DFT results

Ba<sub>2</sub>ZnN<sub>2</sub> in #139, p-type transport by HSE06 + SOC -> 600 K Seebeck coefficient when doped to 1e+18 carriers per cubic centimeter 687 μV K⁻¹, 600 K Seebeck coefficient when doped to 1e+19 carriers per cubic centimeter 490 μV K⁻¹, 600 K Seebeck coefficient when doped to 1e+20 carriers per cubic centimeter 308 μV K⁻¹, 600 K Seebeck coefficient when doped to 1e+21 carriers per cubic centimeter 163 μV K⁻¹
BiInS<sub>2</sub> in #12, conduction-band electrons by HSE06 + SOC -> 600 K Seebeck coefficient when doped to 1e+18 carriers per cubic centimeter 26 μV K⁻¹, 600 K Seebeck coefficient when doped to 1e+19 carriers per cubic centimeter 25 μV K⁻¹, 600 K Seebeck coefficient when doped to 1e+20 carriers per cubic centimeter 12 μV K⁻¹, 600 K Seebeck coefficient when doped to 1e+21 carriers per cubic centimeter -63 μV K⁻¹
Ag2HgSiSeS3 in Cm, electrons by HSE06 + SOC -> 600 K Seebeck coefficient when doped to 1e+18 carriers per cubic centimeter -381 μV K⁻¹, 600 K Seebeck coefficient when doped to 1e+19 carriers per cubic centimeter -194 μV K⁻¹, 600 K Seebeck coefficient when doped to 1e+20 carriers per cubic centimeter -67 μV K⁻¹
titania(B) in #12, conduction-band electrons by HSE06 + SOC -> 600 K Seebeck coefficient when doped to 1e+18 carriers per cubic centimeter -726 μV K⁻¹, 600 K Seebeck coefficient when doped to 1e+19 carriers per cubic centimeter -528 μV K⁻¹, 600 K Seebeck coefficient when doped to 1e+20 carriers per cubic centimeter -331 μV K⁻¹, 600 K Seebeck coefficient when doped to 1e+21 carriers per cubic centimeter -147 μV K⁻¹
strontium yttrium oxide in #227, p-type transport by r2SCAN + SOC -> 600 K Seebeck coefficient when doped to 1e+18 carriers per cubic centimeter 799 μV K⁻¹, 600 K Seebeck coefficient when doped to 1e+19 carriers per cubic centimeter 601 μV K⁻¹, 600 K Seebeck coefficient when doped to 1e+20 carriers per cubic centimeter 402 μV K⁻¹, 600 K Seebeck coefficient when doped to 1e+21 carriers per cubic centimeter 206 μV K⁻¹
La2OSeF2 in R-3m, electrons by HSE06 + SOC -> 600 K Seebeck coefficient when doped to 1e+18 carriers per cubic centimeter -641 μV K⁻¹, 600 K Seebeck coefficient when doped to 1e+19 carriers per cubic centimeter -442 μV K⁻¹, 600 K Seebeck coefficient when doped to 1e+20 carriers per cubic centimeter -246 μV K⁻¹, 600 K Seebeck coefficient when doped to 1e+21 carriers per cubic centimeter -74 μV K⁻¹
BaGaSnH in #156, conduction-band electrons by HSE06 + SOC -> 600 K Seebeck coefficient when doped to 1e+18 carriers per cubic centimeter -555 μV K⁻¹, 600 K Seebeck coefficient when doped to 1e+19 carriers per cubic centimeter -364 μV K⁻¹, 600 K Seebeck coefficient when doped to 1e+20 carriers per cubic centimeter -194 μV K⁻¹, 600 K Seebeck coefficient when doped to 1e+21 carriers per cubic centimeter -68 μV K⁻¹
Cd<sub>5</sub>(BO<sub>3</sub>)<sub>3</sub>F in #8, p-type transport by r2SCAN + SOC (remark: The holes are so heavy that they may hop rather than move in bands, which the calculation assumes) -> 600 K Seebeck coefficient when doped to 1e+18 carriers per cubic centimeter 823 μV K⁻¹, 600 K Seebeck coefficient when doped to 1e+19 carriers per cubic centimeter 624 μV K⁻¹, 600 K Seebeck coefficient when doped to 1e+20 carriers per cubic centimeter 426 μV K⁻¹, 600 K Seebeck coefficient when doped to 1e+21 carriers per cubic centimeter 227 μV K⁻¹
Zr<sub>3</sub>Al<sub>4</sub>C<sub>6</sub> in #166, p-type transport by r2SCAN + SOC (remark: The undoped crystal's own electrons and holes change the coefficient by 10 μV/K or more up to 10²¹ per cm³ at 300 K, up to 10²¹ at 600 K and up to 10²¹ at 900 K, and the second set's often at heavier doping and lower temperature too. Those values hang on the overlap, and on giving electrons and holes the same relaxation time. r2SCAN can close a real gap. HSE06 gives these bands no gap) -> 600 K Seebeck coefficient when doped to 1e+20 carriers per cubic centimeter 4 μV K⁻¹, 600 K Seebeck coefficient when doped to 1e+21 carriers per cubic centimeter 7 μV K⁻¹
α-barium pentafluoroaluminate, conduction-band electrons by HSE06 + SOC -> 600 K Seebeck coefficient when doped to 1e+18 carriers per cubic centimeter -492 μV K⁻¹, 600 K Seebeck coefficient when doped to 1e+19 carriers per cubic centimeter -296 μV K⁻¹, 600 K Seebeck coefficient when doped to 1e+20 carriers per cubic centimeter -124 μV K⁻¹
potassium aurate in #47, p-type transport by HSE06 + SOC -> 600 K Seebeck coefficient when doped to 1e+18 carriers per cubic centimeter 730 μV K⁻¹, 600 K Seebeck coefficient when doped to 1e+19 carriers per cubic centimeter 533 μV K⁻¹, 600 K Seebeck coefficient when doped to 1e+20 carriers per cubic centimeter 341 μV K⁻¹, 600 K Seebeck coefficient when doped to 1e+21 carriers per cubic centimeter 183 μV K⁻¹
MgTiTeO6 in P-31c, holes by r2SCAN + SOC (remark: The holes are so heavy that they may hop rather than move in bands, which the calculation assumes) -> 600 K Seebeck coefficient when doped to 1e+18 carriers per cubic centimeter 882 μV K⁻¹, 600 K Seebeck coefficient when doped to 1e+19 carriers per cubic centimeter 684 μV K⁻¹, 600 K Seebeck coefficient when doped to 1e+20 carriers per cubic centimeter 485 μV K⁻¹, 600 K Seebeck coefficient when doped to 1e+21 carriers per cubic centimeter 286 μV K⁻¹
LaCuSi in #194, conduction-band electrons by HSE06 + SOC -> 600 K Seebeck coefficient when doped to 1e+18 carriers per cubic centimeter -25 μV K⁻¹, 600 K Seebeck coefficient when doped to 1e+19 carriers per cubic centimeter -25 μV K⁻¹, 600 K Seebeck coefficient when doped to 1e+20 carriers per cubic centimeter -25 μV K⁻¹, 600 K Seebeck coefficient when doped to 1e+21 carriers per cubic centimeter -26 μV K⁻¹
Ca<sub>3</sub>Ir(CN)<sub>3</sub> in #176, p-type transport by HSE06 + SOC -> 600 K Seebeck coefficient when doped to 1e+18 carriers per cubic centimeter 797 μV K⁻¹, 600 K Seebeck coefficient when doped to 1e+19 carriers per cubic centimeter 598 μV K⁻¹, 600 K Seebeck coefficient when doped to 1e+20 carriers per cubic centimeter 400 μV K⁻¹, 600 K Seebeck coefficient when doped to 1e+21 carriers per cubic centimeter 197 μV K⁻¹
HfTiO4 in Cmmm, electrons by r2SCAN + SOC -> 600 K Seebeck coefficient when doped to 1e+18 carriers per cubic centimeter -744 μV K⁻¹, 600 K Seebeck coefficient when doped to 1e+19 carriers per cubic centimeter -546 μV K⁻¹, 600 K Seebeck coefficient when doped to 1e+20 carriers per cubic centimeter -354 μV K⁻¹, 600 K Seebeck coefficient when doped to 1e+21 carriers per cubic centimeter -180 μV K⁻¹
ZnC<sub>8</sub>O<sub>4</sub>F<sub>4</sub>·4H<sub>2</sub>O in #2, conduction-band electrons by HSE06 + SOC (remark: The electrons are so heavy that they may hop rather than move in bands, which the calculation assumes) -> 600 K Seebeck coefficient when doped to 1e+18 carriers per cubic centimeter -731 μV K⁻¹, 600 K Seebeck coefficient when doped to 1e+19 carriers per cubic centimeter -533 μV K⁻¹, 600 K Seebeck coefficient when doped to 1e+20 carriers per cubic centimeter -334 μV K⁻¹, 600 K Seebeck coefficient when doped to 1e+21 carriers per cubic centimeter -130 μV K⁻¹